Simulation summary

compound & space group & method & conventional cell volume (Z = 2) [Å³] \\
\hline
Nb$_{3}$V$_{2}$N$_{6}$ & P6$_{3}$/mcm & DFT-PBEsol & 220.4 \\